Calculated properties

Calculations on 2H-tungsten ditelluride with optB86b-vdW yield a volume of the unit cell of 152.4 Å³ and a number of atoms in the cell of 6.
With rev-vdW-DF2, we obtain for 2H-PbI2 (P-3m1) a volume of the unit cell of 127.2 Å³, a number of atoms in the cell of 3 and a volume per atom of 42.38 Å³.
Calculations on Sr₂Pd₂FeRuGe₄ (C222, no. 21) with r²SCAN (remark: doubtful) yield a volume of the unit cell of 387.8 Å³ and a number of atoms in the cell of 20.
With r²SCAN, we obtain for Ag₂HgSiSeS₃ (Cm, no. 8) a volume of the unit cell of 369.6 Å³, a number of atoms in the cell of 16 and a volume per atom of 23.10 Å³.
Calculations on TlSnSe₃ (P3̄1m, no. 162) with PBEsol+D3(BJ) yield a volume of the unit cell (Z = 2) of 260.7 Å³.
With SevenNet-0 (machine-learned potential), we obtain for MgCdZn₃Te₅ (R3m, no. 160) a volume of the unit cell (hexagonal axes) of 954.6 Å³, a number of formula units Z of 3 and a volume per atom of 31.82 Å³.
With r2SCANh, we obtain for Ag₈HfGe₃Se₄S₈ (Cm, no. 8) a volume of the unit cell of 1149 Å³, a number of atoms in the cell of 48 and a volume per atom of 23.93 Å³.
Calculations on La₂RuAlO₆ (P4/mmm, no. 123) with PBEsol yield a volume of the unit cell (Z = 1) of 114.2 Å³.
Calculations on Mg₂In₂Se₄S (P3̄m1, no. 164) with HSEsol yield a volume of the unit cell of 222.4 Å³ and a number of formula units Z of 1.
With r²SCAN, we obtain for Mg₆S₅Se (C2/m, no. 12) a volume of the unit cell (Z = 2) of 434.0 Å³.
Calculations on TiNbMn₄ (F4̄3m, no. 216) with SevenNet-0 (machine-learned potential) yield a volume of the unit cell of 312.9 Å³ and a number of atoms in the cell of 24.
With PBEsol, we obtain for CoBeB₃ (Pmn2₁, no. 31) a volume of the unit cell (10 atoms) of 74.70 Å³.
With PBE, we obtain for Ca2OsH6 (Fm-3m) a volume of the unit cell of 380.4 Å³ and a number of atoms in the cell of 36.
With PBEsol, we obtain for YUBi₂ (P4/mmm, no. 123) a volume of the unit cell (Z = 1) of 121.3 Å³ and a volume per atom of 30.33 Å³.
With r2SCAN+rVV10, we obtain for K2Ag3AuTe3 (C2/m) a volume of the unit cell (Z = 4) of 1012 Å³.
Calculations on TaMoV2C2 (Pm) with r²SCAN yield a volume of the unit cell of 71.80 Å³, a number of atoms in the cell of 6 and a volume per atom of 11.97 Å³.
With PBE+U, we obtain for Ba₃Ru₂MnO₉ (P6₃/mmc, no. 194) a volume of the unit cell (30 atoms) of 425.4 Å³.
With r²SCAN, we obtain for CsKMg2F6 (P-6m2) a volume of the unit cell (10 atoms) of 164.6 Å³.
Calculations on Sn₂Te₅ (C2/m, no. 12) with r2SCAN+rVV10 yield a volume of the unit cell of 490.0 Å³ and a number of formula units Z of 2.
With MACE-MPA-0 (machine-learned potential), we obtain for Pb₃CdSe₄ (C2/m, no. 12) a volume of the unit cell (16 atoms) of 454.9 Å³.
Calculations on InAlPBi (R3m) with r²SCAN yield a volume of the unit cell (hexagonal axes, 12 atoms) of 342.4 Å³ and a volume per atom of 28.54 Å³.
Calculations on CrP₂Se₆ (R3, no. 146) with rev-vdW-DF2 yield a volume of the unit cell (hexagonal axes, Z = 3) of 649.2 Å³.
Calculations on silver antimony telluride (Pnma, no. 62) with r²SCAN yield a volume of the unit cell of 528.8 Å³ and a number of atoms in the cell of 16.
Calculations on V₂Cu₃ (I4/mmm, no. 139) with PBEsol yield a volume of the unit cell of 119.3 Å³ and a number of formula units Z of 2.
Calculations on Y₆Ga₆Se₂S (C2/m, no. 12) with PBEsol yield a volume of the unit cell (30 atoms) of 634.0 Å³.
With r2SCAN0, we obtain for LuInSe₂ (Cm, no. 8) a volume of the unit cell of 223.5 Å³, a number of atoms in the cell of 8 and a volume per atom of 27.94 Å³.
With r²SCAN, we obtain for D019 Ti₃In a volume of the unit cell of 143.8 Å³, a number of formula units Z of 2 and a volume per atom of 17.98 Å³.
With MS0, we obtain for Hg₃Cu (Pm3̄m, no. 221) a volume of the unit cell of 76.35 Å³ and a number of formula units Z of 1.
Calculations on MgSc2S4 (C2/m) with r²SCAN yield a volume of the unit cell (28 atoms) of 534.5 Å³.
Calculations on Rb₂Ba₂V₃F₁₂ (R3̄, no. 148) with r2SCAN+rVV10 yield a volume of the unit cell (hexagonal axes) of 864.1 Å³ and a number of formula units Z of 3.
Calculations on Sc₅AlN₆ (C2/m, no. 12) with PBEsol yield a volume of the unit cell (Z = 2) of 257.2 Å³.
With r²SCAN, we obtain for KBrI₆ (R3̄m, no. 166) (remark: doubtful: it relaxed to a cell whose proportions differ from the given one's by over 8%) a volume of the unit cell (hexagonal axes) of 1198 Å³ and a number of formula units Z of 3.